With DFT-r2SCAN, we obtain for Tm₂NpO₆ in P4₂/mnm a cell volume V of 252.9 Å³ and a number of formula units Z of 2.